Simulation summary

With r2SCAN+rVV10, we obtain for Ba4Sb2Se [I-42d] an energy of formation of -1.63 eV per atom.
Calculations on MgNb₂RuSe₆ [#2] with r2SCAN+rVV10 yield an energy of formation of -0.96 eV per atom.
Calculations on CsCl-type TaW with DFT (PBEsol) yield an energy of formation of -0.10 eV per atom.
With r2SCAN meta-GGA, we obtain for CaN₃Ti₂ [#71] an energy of formation of -1.72 eV per atom.
Calculations on delafossite copper indium oxide [#166] with DFT (PBEsol) yield an energy of formation of -1.19 eV per atom.
With HSE06 hybrid DFT, we obtain for CdLu₆O₁₂Sn [#15] an energy of formation of -3.11 eV per atom.
With r2SCAN meta-GGA, we obtain for Ag₃CaGe₂ [#71] an energy of formation of -0.15 eV per atom.
With r2SCAN+D4, we obtain for strontium zinc oxide (SrZnO₂) [#152] an energy of formation of -2.33 eV per atom.
With r2SCAN meta-GGA, we obtain for Ba₃N₃Y [#194] an energy of formation of -0.62 eV per atom.
With r2SCAN meta-GGA, we obtain for Hf₅ScZn₆ [#71] an energy of formation of -0.25 eV per atom.
With r2SCAN+U, we obtain for Cu8NiTa10F60 [I4/m] an energy of formation of -2.98 eV per atom.
Calculations on I₂SiY₂ [#166] with r2SCAN+D4 yield an energy of formation of -1.35 eV per atom.